Computed values

[r2SCAN meta-GGA] Cm₂AgAl (space group Fm-3m, no. 225): largest atomic moment = 7.05 μB, magnetisation = 1.76 T, size of the spin polarisation at Fermi level = 11 %, lead of parallel spins over the best other order = 5.1 meV per magnetic atom
[r2SCAN+rVV10] (110) Bi₃InS₆ surface (space group Cmc2₁, no. 36), S-terminated, with Bi beneath: surface energy = 0.4 J/m2